First-principles data

1. Ga₂MgS₄ (No. 82): r2SCAN meta-GGA volume of the unit cell 311.2 Å³, number of atoms in the cell 14, volume per atom 22.23 Å³
2. Co (No. 166): PET-OMat-S (machine-learned potential) unit cell volume (hexagonal axes, 9 atoms) 97.45 Å³
3. Li₂SiO₃ (No. 36): r²SCANh cell volume V 232.3 Å³, number of atoms in the cell 24
4. InSe (No. 140): DFT (PBE) conventional cell volume 464.8 Å³, number of formula units Z 8